Nd2Ni3As4 in C222, No. 21
functional: a learned potential, quasi-harmonic to first order, at constant pressure, on a structure that the potential relaxed and DFT didn't
constant-pressure heat capacity at room temperature from a machine-learning potential: 216.9 J/(mol K)

LiCaAu in P-62m
functional: PET-OMAD, quasi-harmonic to first order, at constant pressure, on a structure that the potential relaxed and DFT didn't
constant-pressure heat capacity at room temperature from a machine-learning potential: 72.6 J/(mol K)

Pd3Tl2Se2 in R-3m, No. 166
functional: PET-OMAD, quasi-harmonic to first order, at constant pressure (on a structure that the potential relaxed and DFT didn't)
constant-pressure heat capacity at room temperature from a machine-learning potential: 177.1 J/(mol K)

LaTeBr in P4/nmm, No. 129
functional: a learned potential, quasi-harmonic to first order, at constant pressure, on a structure that the potential relaxed and DFT didn't
constant-pressure heat capacity at room temperature from a machine-learning potential: 74.7 J/(mol K)

holmium niobate (HoNbO4) in C2/c, No. 15
functional: a learned potential, quasi-harmonic to first order, at constant pressure, on a structure that the potential relaxed and DFT didn't
constant-pressure heat capacity at room temperature from a machine-learning potential: 114.6 J/(mol K)

LiCu2Zn2Ga in P-3m1, No. 164
functional: PET-OMAD, quasi-harmonic to first order, at constant pressure, on a structure that the potential relaxed and DFT didn't
constant-pressure heat capacity at room temperature from a machine-learning potential: 145.8 J/(mol K)

cobalt arsenide (CoAs) in Pnma, No. 62
functional: a learned potential, quasi-harmonic to first order, at constant pressure, on a structure that the potential relaxed and DFT didn't
constant-pressure heat capacity at room temperature from a machine-learning potential: 47.0 J/(mol K)

Ba5Pd6Ge6 in Im-3m
functional: a learned potential, quasi-harmonic to first order, at constant pressure, on a structure that the potential relaxed and DFT didn't
constant-pressure heat capacity at room temperature from a machine-learning potential: 420 J/(mol K)